InSe(0001) [R3m] grown on YVO<sub>4</sub>(100) [I4<sub>1</sub>/amd]; r2SCAN+rVV10; work of interfacial separation: 0.277 J/m2; shortest interfacial contact distance: 3.07 angstrom; potential step due to the interface dipole: 0.0671 eV
Li<sub>3</sub>Sb(110) [Fm-3m] grown on Tl<sub>2</sub>BeF<sub>4</sub>(001) [Pnma]; r2SCAN+rVV10; work of interfacial separation: 0.75 J/m2; shortest interfacial contact distance: 1.78 angstrom; potential step due to the interface dipole: 1.91 eV